Compound & Space group & Method & Remark & Result \\
\hline
monoclinic Co1 Cs3 H9 Mg2 & No. 12 & HSE & - & theoretical least direct gap 1.43 eV \\
tetragonal Cs2 Pd1 Se8 & No. 142 & vdW-DF2 & - & theoretical least direct gap 0.93 eV \\
orthorhombic P4 Pd4 Zr3 & No. 71 & r²SCAN & - & absorption of a small sphere in water (400 to 700 nm) 13 μm²/μm³; absorption of a small sphere in water (700 to 1350 nm) 5.2 μm²/μm³ \\
monoclinic Al1 Mg2 Pd2 & No. 15 & r²SCAN & - & width of hyperbolic range 0.00 eV; mean interband ε2 from 800 to 2500 nm 49 \\
hexagonal Pt1 Si1 Ti1 & No. 186 & GGA-PBEsol & - & transverse speed of sound in a polycrystal 2.752 km/s; elastic Debye temperature 371.7 K \\
orthorhombic Cu1 Te1 Y2 & No. 63 & Eliashberg theory (on r2SCAN's linear response, with PBEsol's spin-orbit correction) & - & product of λ and the phonons' mean square energy in r2SCAN, with any correction for spin-orbit coupling 48 meV²; logarithmic mean energy of the phonons that couple in r2SCAN, with any correction for spin-orbit coupling 7.7 meV \\
orthorhombic Nb11 Os1 & No. 71 & GFN1-xTB (tight binding) & - & lowest optical phonon at the zone centre (negative if imaginary) 76.95 cm⁻¹ \\
trigonal Ba1 O6 Rh1 Te1 & No. 149 & r²SCAN & - & bulk modulus 98 GPa \\
tetragonal La1 N2 Pa1 Te1 & No. 107 & r²SCAN & - & isochoric specific heat at 298 K 0.203 J/(g K) \\
Na4PaPu3S8 & R-3m & HSE & - & theoretical gap of one spin 3.91 eV \\
rhombohedral Ga2O3(01-12) with a palmierite-type Ba3P2O8(0001) overlayer & - & r2SCAN+rVV10 with HSE06 band edges & - & valence offset (film less substrate) 0.52 eV; conduction offset (film less substrate) 2.94 eV \\
orthorhombic In1 Mg2 N4 P1 & No. 31 & r²SCAN & - & mean phonon frequency (Mg) 344 cm-1; mean phonon frequency (In) 159 cm-1; mean phonon frequency (P) 547 cm-1; mean phonon frequency (N) 588 cm-1 \\
monoclinic Al1 As1 S3 & No. 12 & r2SCAN+SOC & The undoped crystal's own electrons and holes change the coefficient by 10 μV/K or more up to 10¹⁸ per cm³ at 900 K, and the second set's often at heavier doping and lower temperature too. Those values hang on the gap, and on giving electrons and holes the same relaxation time. r2SCAN usually makes a gap too narrow. HSE06 gives these bands a gap of 1.98 eV & undoped conductivity over relaxation time (best conducting, 900 K) 0.011 ×10¹⁸ per Ω m s; undoped conductivity over relaxation time (second, 900 K) 0.00095 ×10¹⁸ per Ω m s; undoped conductivity over relaxation time (third, 900 K) 0.00037 ×10¹⁸ per Ω m s \\
K2LiInBr2Cl4 & P1 & MACE-MPA-0 (machine-learned potential) & without LO-TO splitting & highest zone-center phonon frequency 268 cm⁻¹ \\
cubic In2 Pu1 & No. 227 & r²SCAN & doubtful; without LO-TO splitting & highest zone-center phonon frequency 209 cm⁻¹ \\
rhombohedral Li1 Mg1 P1 & No. 166 & GGA-PBEsol & - & elastic Debye temperature 564.7 K \\